{"formula": "rutile (TiO2)", "xc": "r2SCAN+U", "K_0 [GPa]": 234, "experiment": "bulk modulus = 211.5 GPa (rutile, adiabatic)"}
{"formula": "ZnSnP2", "sg": "I-42d", "case": "on the lattice of ZnSnAs2", "xc": "PBEsol", "mean nearest-neighbour (NN) spacing [Å]": 2.504, "average distance from the P site to its 4 nearest neighbors [Å]": 2.537}
{"formula": "ScInN2", "sg": "P3m1", "case": "-1% biaxial strain in the (0001) plane", "xc": "PBEsol", "Voigt–Reuss–Hill shear modulus [GPa]": 47.19, "VRH-averaged elastic modulus E [GPa]": 127.9, "second-order elastic constant C11 [GPa]": 230.7, "second-order elastic constant C12 [GPa]": 129.5, "second-order elastic constant C13 [GPa]": 109.5}
{"formula": "Zr3Ta2Si3 (zirconium tantalum silicide)", "sg": "P63/mcm", "xc": "PBE", "theoretical density [g/cc]": 8.33, "atomization energy per atom [eV atom⁻¹]": 6.85, "DOS at the Fermi level [per eV per atom]": 0.60}
{"formula": "Ge3 I5 Te1 Tl1", "sg": "P21/m", "xc": "optB86b-vdW", "ΔH_f [eV atom⁻¹]": -0.32}
{"formula": "TaH (tantalum hydride)", "sg": "P4/nmm", "xc": "PBEsol", "volume per atom [Å3/atom]": 10.1}
{"formula": "KNbMoO6", "sg": "R3m", "xc": "HSE06", "calculated minimum direct energy gap [eV]": 3.25}
{"formula": "Li2HfO3 (lithium hafnium oxide)", "sg": "C2/m", "xc": "r2SCAN+rVV10", "electron density-of-states effective mass [m0]": 1.10, "smallest principal value of the conduction-band effective mass tensor [m0]": 0.68, "m*_e along the heaviest axis [m0]": 2.00, "energy of the next band above the CBM at the same k-point, relative to the CBM [eV]": 1.24, "DOS effective mass m_d* for holes [m0]": 6.01, "hole effective mass in the lightest direction [m0]": 1.12}
{"formula": "LuCuTe2", "sg": "P3m1", "xc": "HSE06", "calculated minimum direct energy gap [eV]": 2.15}
{"formula": "Li1 S2 Sb1", "sg": "C2/c", "xc": "the Wannier-Mott model (on r2SCAN's masses and permittivity)", "a_exc (Wannier-Mott) [Å]": 35.8, "excitonic binding energy E_B from the Mott–Wannier model [eV]": 0.022}
{"formula": "Al1 As1 O4", "sg": "P3221", "case": "in the unit cell of AlPO4", "xc": "PBEsol", "lowest optical-branch frequency at the BZ center (negative for an imaginary mode) [cm^-1]": 48.71, "average high-frequency dielectric constant": 2.834, "orientationally averaged refractive index in the long-wavelength limit": 1.683, "Δn (n_e − n_o)": 0.013, "experiment": "unstrained Al1 As1 O4 (trigonal, P3121): refractive index = 1.596 (at 589.6 nm)"}
{"formula": "Li2LuYTe4 (lithium lutetium yttrium telluride)", "sg": "P-3m1", "xc": "HSE06", "calculated minimum direct energy gap [eV]": 2.50}